DFT results

crystal	symmetry	case	functional	result
Ir2CuAl4	R-3m	shear strain of +1.5% between the [1-100] and [11-20] directions	r2SCAN	mean distance to the nearest neighbour 2.499 Å; shortest distance from Ir to its first shell of neighbours 2.470 Å; longest distance from Ir to its first shell of neighbours 2.901 Å
Al9Si2O16(BO3)	Cm	-	r2SCAN	refractive indices for light polarised (at θ = 50° from z and φ = 180° from x) 1.623; refractive indices for light polarised (at θ = 40° from z and φ = 0° from x) 1.639; refractive indices for light polarised (along b) 1.649
V3NbC2N2	Pmm2	-	rVV10	net magnetic moment 0.05 μB per atom
Y5Au4Ga	P4/mmm	-	r2SCAN	field gradient Vzz (Ga) -1.79 ×10²¹ V/m²; field gradient's asymmetry (Ga) 0.00; quadrupole coupling size (Ga) 7.38 MHz; highest NQR line (Ga) 3.69 MHz
Ba2Au3In4Sb	P-4m2	-	r2SCAN	calculated band gap with spin-orbit coupling 0.00 eV
SrLuSi4N7	P63mc	-	r2SCAN	quadrupole coupling size (Lu) 201 MHz; highest NQR line (Lu) 43.1 MHz
Cd3Sc2Ge3O12	Ia-3d	Va(O) center	r2SCAN, against HSE06's band edges	defect's donor level, below the conduction-band bottom 1.55 eV; defect's deepest level, from the nearer band edge 1.55 eV
Pm-3m YZn(110) on P-4m2 CdZnTe2(112) [zincblende (110)]	-	-	r2SCAN+rVV10	shortest distance across 2.57 Å; interface dipole -0.58 eV